Simulation summary

According to DFT (r2SCAN), Ni3PtGa2 (space group Cmmm, orthorhombic) has an absorptive part of the interband relative permittivity at 0.5 eV of 60, an absorptive part of the interband relative permittivity at 0.75 eV of 48, an absorptive part of the interband relative permittivity at 1 eV of 45, an absorptive part of the interband relative permittivity at 1.25 eV of 44, an absorptive part of the interband relative permittivity at 1.5 eV of 34 and an absorptive part of the interband relative permittivity at 2 eV of 20.
At the DFT (r2SCAN) level, Fe3Al (space group Pm-3n, cubic) shows an absorptive part of the interband relative permittivity at 3 eV of 11 and an absorptive part of the interband relative permittivity at 5 eV of 6.1.
According to DFT (r2SCAN), Sr2PdPtSn4 (space group Amm2, orthorhombic) has an absorptive part of the interband relative permittivity at 0.5 eV of 36, an absorptive part of the interband relative permittivity at 0.75 eV of 26, an absorptive part of the interband relative permittivity at 1 eV of 19, an absorptive part of the interband relative permittivity at 1.25 eV of 14, an absorptive part of the interband relative permittivity at 1.5 eV of 13 and an absorptive part of the interband relative permittivity at 2 eV of 14.
According to DFT (r2SCAN), MgAg2Ga2 (space group C2/m, monoclinic) has an absorptive part of the interband relative permittivity at 3 eV of 10 and an absorptive part of the interband relative permittivity at 5 eV of 2.9.
According to DFT (r2SCAN), BaIn (space group Cmcm, orthorhombic) has an absorptive part of the interband relative permittivity at 3 eV of 12 and an absorptive part of the interband relative permittivity at 5 eV of 3.0.
According to DFT (r2SCAN), Pd9Ga2Te (space group P4/mmm, tetragonal) has an absorptive part of the interband relative permittivity at 3 eV of 13 and an absorptive part of the interband relative permittivity at 5 eV of 5.5.
According to DFT (r2SCAN), Sr2Zn3SnGe4 (space group P-4m2, tetragonal) has an absorptive part of the interband relative permittivity at 3 eV of 19 and an absorptive part of the interband relative permittivity at 5 eV of 6.4.
At the DFT (r2SCAN) level, Ca3Pd2Ag4 (space group C2/m, monoclinic) shows an absorptive part of the interband relative permittivity at 3 eV of 6.6 and an absorptive part of the interband relative permittivity at 5 eV of 3.7.
At the DFT (r2SCAN) level, Ca2MgAu3 (space group P-3m1, trigonal) shows an absorptive part of the interband relative permittivity at 3 eV of 3.6 and an absorptive part of the interband relative permittivity at 5 eV of 4.3.
At the DFT (r2SCAN) level, Pd8InGe2 (space group C2/m, monoclinic) shows an absorptive part of the interband relative permittivity at 0.5 eV of 86, an absorptive part of the interband relative permittivity at 0.75 eV of 51, an absorptive part of the interband relative permittivity at 1 eV of 36, an absorptive part of the interband relative permittivity at 1.25 eV of 24, an absorptive part of the interband relative permittivity at 1.5 eV of 21 and an absorptive part of the interband relative permittivity at 2 eV of 14.
At the DFT (r2SCAN) level, BaNi2InSn (space group P4/nmm) shows an absorptive part of the interband relative permittivity at 3 eV of 7.8 and an absorptive part of the interband relative permittivity at 5 eV of 6.1.
According to DFT (r2SCAN), Hf2Ir5Ge (space group Pbam, orthorhombic) has an absorptive part of the interband relative permittivity at 3 eV of 25 and an absorptive part of the interband relative permittivity at 5 eV of 15.
According to DFT (r2SCAN), Sc4NiAg3 (space group P4/mmm, tetragonal) has an absorptive part of the interband relative permittivity at 0.5 eV of 48, an absorptive part of the interband relative permittivity at 0.75 eV of 17, an absorptive part of the interband relative permittivity at 1 eV of 9.8, an absorptive part of the interband relative permittivity at 1.25 eV of 6.0, an absorptive part of the interband relative permittivity at 1.5 eV of 5.7 and an absorptive part of the interband relative permittivity at 2 eV of 6.4.
According to DFT (r2SCAN), LiY4S5 (space group I4/m, tetragonal) has an absorptive part of the interband relative permittivity at 0.5 eV of 8.1, an absorptive part of the interband relative permittivity at 0.75 eV of 15, an absorptive part of the interband relative permittivity at 1 eV of 22, an absorptive part of the interband relative permittivity at 1.25 eV of 7.9, an absorptive part of the interband relative permittivity at 1.5 eV of 3.6 and an absorptive part of the interband relative permittivity at 2 eV of 1.4.
At the DFT (r2SCAN) level, PrRh2Ge2 (space group I4/mmm, tetragonal) shows an absorptive part of the interband relative permittivity at 0.5 eV of 48, an absorptive part of the interband relative permittivity at 0.75 eV of 33, an absorptive part of the interband relative permittivity at 1 eV of 29, an absorptive part of the interband relative permittivity at 1.25 eV of 23, an absorptive part of the interband relative permittivity at 1.5 eV of 18 and an absorptive part of the interband relative permittivity at 2 eV of 15.
At the r²SCAN+rVV10 level, AgAuTe4 (space group P2/c) shows an absorptive part of the interband relative permittivity at 0.5 eV of 4.3, an absorptive part of the interband relative permittivity at 0.75 eV of 13, an absorptive part of the interband relative permittivity at 1 eV of 31, an absorptive part of the interband relative permittivity at 1.25 eV of 38, an absorptive part of the interband relative permittivity at 1.5 eV of 31 and an absorptive part of the interband relative permittivity at 2 eV of 25.